First-principles data

crystal; space group; method; result
tetragonal Hf2Pt2AlBi; I-42d; r2SCAN; "electronic permittivity 16.8; ionic permittivity 4.50; refractive index 4.09; birefringence 0.026; reflectance below the gap 0.369; electronic polarisability 25.4 Å³ per formula unit"
monoclinic La2YScSe6; P21/c; r2SCAN and r2SCAN+rVV10; "electronic permittivity 7.71; ionic permittivity 12.5; refractive index 2.78; birefringence 0.091; reflectance below the gap 0.221; electronic polarisability 44.2 Å³ per formula unit"
SrMnOSe; P21/m; HSE06; "electronic permittivity 4.29; refractive index 2.07; birefringence 0.173; reflectance below the gap 0.122; electronic polarisability 11.1 Å³ per formula unit"
Bi2Ti2O7; C2/m; HSE06; "electronic permittivity 4.73; refractive index 2.17; birefringence 0.087; reflectance below the gap 0.137; electronic polarisability 21.2 Å³ per formula unit"
CaNb3O6; Immm; PBEsol+U; "electronic permittivity 11.5; ionic permittivity 13.3; refractive index 3.39; birefringence 0.357; reflectance below the gap 0.296; electronic polarisability 22.6 Å³ per formula unit"
triclinic Ti2O(PO4)2; P-1; r2SCAN; "electronic permittivity 3.09; ionic permittivity 5.88; refractive index 1.76; birefringence 0.125; reflectance below the gap 0.076; electronic polarisability 19.5 Å³ per formula unit"
pyrochlore cadmium pyrotantalate; -; HSE06; "electronic permittivity 4.73; refractive index 2.17; birefringence 0.000; reflectance below the gap 0.137; electronic polarisability 18.5 Å³ per formula unit"
LiNd2OsO6; P21/c; r2SCAN and HSE06; "electronic permittivity 4.65; ionic permittivity 13.8; refractive index 2.16; birefringence 0.061; reflectance below the gap 0.134; electronic polarisability 15.9 Å³ per formula unit"